Simulation summary

DFT-r2SCAN gives AuSiP (space group R3m) a static permittivity of 12.6.
r2SCAN with HSE06 band edges gives Mg replacing Cu in AgCuHgS4Si (space group I-4, #82) (growth conditions most conducive to defect formation) a formation energy with Fermi level in mid gap of 0.35 eV.